An indium dopant on a tin site (In_Sn) in cubic Co₄SnS₈ (F4̄3m, no. 216) was studied in r²SCAN, against HSE06's band edges, where its defect's donor level, below the conduction-band bottom equals 1.01 eV.
Within an independent-particle absorption spectrum (r²SCAN, shifted to HSE06's gap), cubic MgZn₃S₄ (P4̄3m, no. 215) is found to have a calculated height of the onset of absorption above the band gap of 0.02 eV, a birefringence at 589 nm of 0.000 and a refractive index at 589 nm of 2.28.